DFT results

Q: What does r2SCAN give for orthorhombic LiEuAs (Pnma)?
A: The magnetization M is 2.3 μB/atom.

Q: What does revTPSS give for orthorhombic HfIrSi (Pnma)?
A: The magnetization M is 0.0 μB/atom.

Q: What does r2SCAN give for tetragonal K2BaPuF8 (I-4m2)?
A: The magnetization M is 0.3 μB/atom.

Task: estimate the r2SCAN+rVV10 result for rhombohedral BaGa2I6 (R3).
Answer: magnetization M 0.0 μB/atom